Simulation summary

Formula  Symmetry  System  Method  Remark  Result
orthorhombic Be1 Cd2 Se1 Te3 Zn1  Amm2  -  GGA-PBEsol  -  longitudinal speed of sound in a polycrystal 3.704 km/s; transverse speed of sound in a polycrystal 1.915 km/s; elastic Debye temperature 210.7 K
monoclinic Ac1 Ce2 Na3 S6  C2/m  -  r2SCAN+rVV10 shifted to the HSE06 gap  -  refractive index at long wavelengths 2.06; electronic permittivity 4.24; refractive index at 589 nm 2.12; birefringence at long wavelengths 0.102; birefringence at 589 nm 0.116; Abbe number 24
orthorhombic Ba1 Cu1 Lu1 S3  Cmcm  elements: metals  r²SCAN  another defect is cheaper  energy of the cheapest swap of two unlike atoms 2.92 eV
Rb2Na2TiTe4  C222  -  r²SCAN  -  hole mass (harmonic mean over directions) 0.924 m_e; highest zone-centre vibration of the computed cell 288.1 cm⁻¹